{"formula": "Ti4O7", "sg": "P1", "xc": "r2SCAN+U", "distance between the nearest titanium and oxygen atoms [Å]": 1.83}
{"formula": "ordered In0.125Al0.875N", "sg": "Cm", "xc": "r2SCAN", "total (electronic + ionic) dielectric constant": 8.6}
{"formula": "ordered Mg0.6Zn0.4S", "sg": "R-3m", "xc": "MACE-MPA-0 (machine-learned potential)", "mean atomic volume [Å³ per atom]": 17.2}
{"formula": "AgCuS (copper silver sulfide)", "sg": "Pnma", "xc": "r2SCAN", "rms atomic displacement of silver per Cartesian direction at 0 K [Å]": 0.057, "rms atomic displacement of copper per Cartesian direction at 0 K [Å]": 0.056, "rms atomic displacement of sulfur per Cartesian direction at 0 K [Å]": 0.054}